Calculated properties

crystal & space group & theory & result \\
\hline
YCo$_{9}$Si$_{2}$ & I4$_{1}$/amd & r²SCAN & stiffness matrix element C$_{11}$ 306 GPa; stiffness matrix element C$_{12}$ 133 GPa; stiffness matrix element C$_{13}$ 115 GPa; stiffness matrix element C$_{33}$ 189 GPa; stiffness matrix element C$_{44}$ 48.7 GPa; stiffness matrix element C$_{66}$ 68.8 GPa \\
MgPtIn2 & Cmcm & r²SCAN & stiffness matrix element C$_{44}$ 18.7 GPa; stiffness matrix element C$_{55}$ 55.6 GPa; stiffness matrix element C$_{66}$ 30.5 GPa \\
Sc$_{4}$Mg$_{3}$In & R-3m & r²SCAN & stiffness matrix element C$_{11}$ 127 GPa; stiffness matrix element C$_{12}$ 31.4 GPa; stiffness matrix element C$_{13}$ 14.7 GPa; stiffness matrix element C$_{33}$ 144 GPa; stiffness matrix element C$_{44}$ 31.8 GPa; stiffness matrix element C$_{14}$ -24.3 GPa \\
C$_{5}$H$_{8}$N$_{2}$O$_{3}$ & P2$_{1}$ & r2SCAN+rVV10 & stiffness matrix element C$_{46}$ 5.9 GPa \\